{"formula": "CoF₄Sr", "sg": "Ama2, no. 40", "xc": "r2SCAN+U", "maximum local spin magnetic moment μ_spin within a sphere [μB]": 2.60, "relative energy of the lowest-lying non-altermagnetic spin structure (lowest altermagnet taken as zero) [meV per magnetic atom]": -14}
{"formula": "Co₃Ge₂La", "sg": "P6₃/mmc, no. 194", "xc": "r²SCAN", "maximum local spin magnetic moment μ_spin within a sphere [μB]": 2.09, "avg. spin splitting (VBM − 1 eV to VBM) [eV]": 0.039, "avg. spin splitting (CBM to CBM + 1 eV) [eV]": 0.021, "maximal spin polarization P of the charge current [%]": 0.0, "relative energy of the lowest-lying non-altermagnetic spin structure (lowest altermagnet taken as zero) [meV per magnetic atom]": -0.8}